DFT results

Calculations on CB electrons in SrCaZnAs₂ (space group #36) with r2SCAN + spin-orbit coupling (remark: The undoped crystal's own electrons and holes change the coefficient by 10 μV/K or more up to 10¹⁸ per cm³ at 900 K, and the second set's often at heavier doping and lower temperature too. Those values hang on the gap, and on giving electrons and holes the same relaxation time. r2SCAN usually makes a gap too narrow. HSE06 gives these bands a gap of 1.24 eV) yield a thermoelectric power (TEP) at 900 K with doping of 1e+18 per cubic centimetre of -544 μV K⁻¹, a thermoelectric power (TEP) at 900 K with doping of 1e+19 per cubic centimetre of -359 μV K⁻¹, a thermoelectric power (TEP) at 900 K with doping of 1e+20 per cubic centimetre of -177 μV K⁻¹ and a thermoelectric power (TEP) at 900 K with doping of 1e+21 per cubic centimetre of -70 μV K⁻¹.
With r2SCAN + spin-orbit coupling, we obtain for CB electrons in Tm₂O₂S (space group #164) a thermoelectric power (TEP) at 900 K with doping of 1e+18 per cubic centimetre of -662 μV K⁻¹, a thermoelectric power (TEP) at 900 K with doping of 1e+19 per cubic centimetre of -465 μV K⁻¹, a thermoelectric power (TEP) at 900 K with doping of 1e+20 per cubic centimetre of -272 μV K⁻¹ and a thermoelectric power (TEP) at 900 K with doping of 1e+21 per cubic centimetre of -114 μV K⁻¹.
Calculations on CB electrons in Sr₃P₄ (space group #43) with HSE06 + spin-orbit coupling yield a thermoelectric power (TEP) at 900 K with doping of 1e+18 per cubic centimetre of -693 μV K⁻¹, a thermoelectric power (TEP) at 900 K with doping of 1e+19 per cubic centimetre of -495 μV K⁻¹, a thermoelectric power (TEP) at 900 K with doping of 1e+20 per cubic centimetre of -299 μV K⁻¹ and a thermoelectric power (TEP) at 900 K with doping of 1e+21 per cubic centimetre of -113 μV K⁻¹.
Calculations on CB electrons in Be₂(BO₃)F (space group #167) with HSE06 + spin-orbit coupling yield a thermoelectric power (TEP) at 900 K with doping of 1e+18 per cubic centimetre of -574 μV K⁻¹, a thermoelectric power (TEP) at 900 K with doping of 1e+19 per cubic centimetre of -377 μV K⁻¹ and a thermoelectric power (TEP) at 900 K with doping of 1e+20 per cubic centimetre of -189 μV K⁻¹.
Calculations on electrons in K4PbO4 (space group P-1) with HSE06 + spin-orbit coupling yield a thermoelectric power (TEP) at 900 K with doping of 1e+18 per cubic centimetre of -560 μV K⁻¹, a thermoelectric power (TEP) at 900 K with doping of 1e+19 per cubic centimetre of -363 μV K⁻¹ and a thermoelectric power (TEP) at 900 K with doping of 1e+20 per cubic centimetre of -177 μV K⁻¹.
Calculations on CB electrons in HfGa₂ (space group #141) with r2SCAN + spin-orbit coupling (remark: The undoped crystal's own electrons and holes change the coefficient by 10 μV/K or more up to 10²¹ per cm³ at 300 K, up to 10²¹ at 600 K and up to 10²¹ at 900 K, and the second set's often at heavier doping and lower temperature too. Those values, of which some even have their sign reversed, hang on the overlap, and on giving electrons and holes the same relaxation time. HSE06 gives these bands no gap) yield a thermoelectric power (TEP) at 900 K with doping of 1e+18 per cubic centimetre of 12 μV K⁻¹, a thermoelectric power (TEP) at 900 K with doping of 1e+19 per cubic centimetre of 12 μV K⁻¹, a thermoelectric power (TEP) at 900 K with doping of 1e+20 per cubic centimetre of 13 μV K⁻¹ and a thermoelectric power (TEP) at 900 K with doping of 1e+21 per cubic centimetre of 15 μV K⁻¹.
With r2SCAN + spin-orbit coupling, we obtain for hole-type charge carriers in Rb₃TlO₃ (space group #14) (remark: The holes are so heavy that they may hop rather than move in bands, which the calculation assumes) a thermoelectric power (TEP) at 900 K with doping of 1e+18 per cubic centimetre of 886 μV K⁻¹, a thermoelectric power (TEP) at 900 K with doping of 1e+19 per cubic centimetre of 689 μV K⁻¹, a thermoelectric power (TEP) at 900 K with doping of 1e+20 per cubic centimetre of 491 μV K⁻¹ and a thermoelectric power (TEP) at 900 K with doping of 1e+21 per cubic centimetre of 293 μV K⁻¹.
With HSE06 + spin-orbit coupling, we obtain for CB electrons in Ca₂GaGeP (space group #11) a thermoelectric power (TEP) at 900 K with doping of 1e+18 per cubic centimetre of 68 μV K⁻¹, a thermoelectric power (TEP) at 900 K with doping of 1e+19 per cubic centimetre of -41 μV K⁻¹, a thermoelectric power (TEP) at 900 K with doping of 1e+20 per cubic centimetre of -271 μV K⁻¹ and a thermoelectric power (TEP) at 900 K with doping of 1e+21 per cubic centimetre of -114 μV K⁻¹.
With r2SCAN + spin-orbit coupling, we obtain for CB electrons in Ag₃In(PO₄)₂ (space group #12) a thermoelectric power (TEP) at 900 K with doping of 1e+18 per cubic centimetre of -532 μV K⁻¹, a thermoelectric power (TEP) at 900 K with doping of 1e+19 per cubic centimetre of -336 μV K⁻¹ and a thermoelectric power (TEP) at 900 K with doping of 1e+20 per cubic centimetre of -154 μV K⁻¹.
With HSE06 + spin-orbit coupling, we obtain for CB electrons in Na₅GaGe₂ (space group #11) a thermoelectric power (TEP) at 900 K with doping of 1e+18 per cubic centimetre of -198 μV K⁻¹, a thermoelectric power (TEP) at 900 K with doping of 1e+19 per cubic centimetre of -217 μV K⁻¹ and a thermoelectric power (TEP) at 900 K with doping of 1e+20 per cubic centimetre of -142 μV K⁻¹.
Calculations on electrons in IrSb2 (space group P21/c) with r2SCAN + spin-orbit coupling (remark: The undoped crystal's own electrons and holes change the coefficient by 10 μV/K or more up to 10¹⁸ per cm³ at 600 K and up to 10²⁰ at 900 K, and the second set's often at heavier doping and lower temperature too. Those values, of which some even have their sign reversed, hang on the gap, and on giving electrons and holes the same relaxation time. HSE06 gives these bands a gap of 0.81 eV) yield a thermoelectric power (TEP) at 900 K with doping of 1e+18 per cubic centimetre of 91 μV K⁻¹, a thermoelectric power (TEP) at 900 K with doping of 1e+19 per cubic centimetre of -138 μV K⁻¹, a thermoelectric power (TEP) at 900 K with doping of 1e+20 per cubic centimetre of -345 μV K⁻¹ and a thermoelectric power (TEP) at 900 K with doping of 1e+21 per cubic centimetre of -164 μV K⁻¹.
With r2SCAN + spin-orbit coupling, we obtain for CB electrons in 15R-SiC (space group #160) a thermoelectric power (TEP) at 900 K with doping of 1e+18 per cubic centimetre of -615 μV K⁻¹, a thermoelectric power (TEP) at 900 K with doping of 1e+19 per cubic centimetre of -417 μV K⁻¹ and a thermoelectric power (TEP) at 900 K with doping of 1e+21 per cubic centimetre of -79 μV K⁻¹.
With r2SCAN + spin-orbit coupling, we obtain for CB electrons in CaMgGe (space group #62) (remark: The undoped crystal's own electrons and holes change the coefficient by 10 μV/K or more up to 10¹⁸ per cm³ at 300 K, up to 10¹⁹ at 600 K and up to 10²⁰ at 900 K, and the second set's often at heavier doping and lower temperature too. Those values hang on the gap, and on giving electrons and holes the same relaxation time. r2SCAN usually makes a gap too narrow. HSE06 gives these bands a gap of 0.27 eV) a thermoelectric power (TEP) at 900 K with doping of 1e+18 per cubic centimetre of -30 μV K⁻¹, a thermoelectric power (TEP) at 900 K with doping of 1e+19 per cubic centimetre of -65 μV K⁻¹, a thermoelectric power (TEP) at 900 K with doping of 1e+20 per cubic centimetre of -232 μV K⁻¹ and a thermoelectric power (TEP) at 900 K with doping of 1e+21 per cubic centimetre of -140 μV K⁻¹.
With r2SCAN + spin-orbit coupling, we obtain for hole-type charge carriers in ordered ZnSiAs₁.₅P₀.₅ (space group #5) a thermoelectric power (TEP) at 900 K with doping of 1e+18 per cubic centimetre of 654 μV K⁻¹, a thermoelectric power (TEP) at 900 K with doping of 1e+19 per cubic centimetre of 458 μV K⁻¹, a thermoelectric power (TEP) at 900 K with doping of 1e+20 per cubic centimetre of 273 μV K⁻¹ and a thermoelectric power (TEP) at 900 K with doping of 1e+21 per cubic centimetre of 125 μV K⁻¹.
With r2SCAN + spin-orbit coupling, we obtain for CB electrons in Ca₂SnO₂S₂ (space group #12) a thermoelectric power (TEP) at 900 K with doping of 1e+18 per cubic centimetre of -745 μV K⁻¹, a thermoelectric power (TEP) at 900 K with doping of 1e+19 per cubic centimetre of -547 μV K⁻¹, a thermoelectric power (TEP) at 900 K with doping of 1e+20 per cubic centimetre of -349 μV K⁻¹ and a thermoelectric power (TEP) at 900 K with doping of 1e+21 per cubic centimetre of -154 μV K⁻¹.
With HSE06 + spin-orbit coupling, we obtain for hole-type charge carriers in Ca₂ZnAsN (space group #11) a thermoelectric power (TEP) at 900 K with doping of 1e+18 per cubic centimetre of 574 μV K⁻¹, a thermoelectric power (TEP) at 900 K with doping of 1e+19 per cubic centimetre of 378 μV K⁻¹, a thermoelectric power (TEP) at 900 K with doping of 1e+20 per cubic centimetre of 195 μV K⁻¹ and a thermoelectric power (TEP) at 900 K with doping of 1e+21 per cubic centimetre of 61 μV K⁻¹.
Calculations on hole-type charge carriers in wolframite-type MgWO₄ (space group #13) with HSE06 + spin-orbit coupling yield a thermoelectric power (TEP) at 900 K with doping of 1e+18 per cubic centimetre of 867 μV K⁻¹, a thermoelectric power (TEP) at 900 K with doping of 1e+19 per cubic centimetre of 669 μV K⁻¹, a thermoelectric power (TEP) at 900 K with doping of 1e+20 per cubic centimetre of 470 μV K⁻¹ and a thermoelectric power (TEP) at 900 K with doping of 1e+21 per cubic centimetre of 273 μV K⁻¹.
With r2SCAN + spin-orbit coupling, we obtain for hole-type charge carriers in Ba₂MgAsP (space group #36) (remark: The undoped crystal's own electrons and holes change the coefficient by 10 μV/K or more up to 10¹⁸ per cm³ at 900 K, and the second set's often at heavier doping and lower temperature too. Those values hang on the gap, and on giving electrons and holes the same relaxation time. r2SCAN usually makes a gap too narrow. HSE06 gives these bands a gap of 1.37 eV) a thermoelectric power (TEP) at 900 K with doping of 1e+18 per cubic centimetre of 617 μV K⁻¹, a thermoelectric power (TEP) at 900 K with doping of 1e+19 per cubic centimetre of 443 μV K⁻¹, a thermoelectric power (TEP) at 900 K with doping of 1e+20 per cubic centimetre of 253 μV K⁻¹ and a thermoelectric power (TEP) at 900 K with doping of 1e+21 per cubic centimetre of 101 μV K⁻¹.
Calculations on holes in RhPO4 (space group Imma) with r2SCAN + spin-orbit coupling (remark: The undoped crystal's own electrons and holes change the coefficient by 10 μV/K or more up to 10¹⁸ per cm³ at 900 K, and the second set's often at heavier doping and lower temperature too. Those values hang on the gap, and on giving electrons and holes the same relaxation time. r2SCAN usually makes a gap too narrow. HSE06 gives these bands a gap of 3.14 eV) yield a thermoelectric power (TEP) at 900 K with doping of 1e+18 per cubic centimetre of 725 μV K⁻¹, a thermoelectric power (TEP) at 900 K with doping of 1e+19 per cubic centimetre of 589 μV K⁻¹, a thermoelectric power (TEP) at 900 K with doping of 1e+20 per cubic centimetre of 392 μV K⁻¹ and a thermoelectric power (TEP) at 900 K with doping of 1e+21 per cubic centimetre of 197 μV K⁻¹.
Calculations on holes in ZrRh3B (space group Pm-3m) with r2SCAN + spin-orbit coupling (remark: The undoped crystal's own electrons and holes change the coefficient by 10 μV/K or more up to 10²⁰ per cm³ at 300 K, up to 10²⁰ at 600 K and up to 10²¹ at 900 K, and the second set's often at heavier doping and lower temperature too. Those values, of which some even have their sign reversed, hang on the overlap, and on giving electrons and holes the same relaxation time. r2SCAN can close a real gap. HSE06 gives these bands no gap) yield a thermoelectric power (TEP) at 900 K with doping of 1e+18 per cubic centimetre of 6 μV K⁻¹, a thermoelectric power (TEP) at 900 K with doping of 1e+19 per cubic centimetre of 8 μV K⁻¹, a thermoelectric power (TEP) at 900 K with doping of 1e+20 per cubic centimetre of 32 μV K⁻¹ and a thermoelectric power (TEP) at 900 K with doping of 1e+21 per cubic centimetre of 129 μV K⁻¹.
With HSE06, we obtain for hole-type charge carriers in Sc₂(SeO₃)₂(SeO₄) (space group #14) (remark: The holes are so heavy that they may hop rather than move in bands, which the calculation assumes) a thermoelectric power (TEP) at 900 K with doping of 1e+18 per cubic centimetre of 774 μV K⁻¹, a thermoelectric power (TEP) at 900 K with doping of 1e+19 per cubic centimetre of 576 μV K⁻¹, a thermoelectric power (TEP) at 900 K with doping of 1e+20 per cubic centimetre of 377 μV K⁻¹ and a thermoelectric power (TEP) at 900 K with doping of 1e+21 per cubic centimetre of 177 μV K⁻¹.
With HSE06 + spin-orbit coupling, we obtain for CB electrons in Hf₂ZrNi₄Bi₄ (space group #121) a thermoelectric power (TEP) at 900 K with doping of 1e+18 per cubic centimetre of -138 μV K⁻¹, a thermoelectric power (TEP) at 900 K with doping of 1e+19 per cubic centimetre of -380 μV K⁻¹, a thermoelectric power (TEP) at 900 K with doping of 1e+20 per cubic centimetre of -287 μV K⁻¹ and a thermoelectric power (TEP) at 900 K with doping of 1e+21 per cubic centimetre of -126 μV K⁻¹.
With HSE06 + spin-orbit coupling, we obtain for CB electrons in AgAuS (space group #11) a thermoelectric power (TEP) at 900 K with doping of 1e+18 per cubic centimetre of -401 μV K⁻¹, a thermoelectric power (TEP) at 900 K with doping of 1e+19 per cubic centimetre of -256 μV K⁻¹ and a thermoelectric power (TEP) at 900 K with doping of 1e+20 per cubic centimetre of -100 μV K⁻¹.
With r2SCAN + spin-orbit coupling, we obtain for CB electrons in MoSBr (space group #216) (remark: The undoped crystal's own electrons and holes change the coefficient by 10 μV/K or more up to 10¹⁸ per cm³ at 900 K, and the second set's often at heavier doping and lower temperature too. Those values hang on the gap, and on giving electrons and holes the same relaxation time. r2SCAN usually makes a gap too narrow. HSE06 gives these bands a gap of 1.72 eV) a thermoelectric power (TEP) at 900 K with doping of 1e+18 per cubic centimetre of -593 μV K⁻¹, a thermoelectric power (TEP) at 900 K with doping of 1e+19 per cubic centimetre of -486 μV K⁻¹, a thermoelectric power (TEP) at 900 K with doping of 1e+20 per cubic centimetre of -294 μV K⁻¹ and a thermoelectric power (TEP) at 900 K with doping of 1e+21 per cubic centimetre of -112 μV K⁻¹.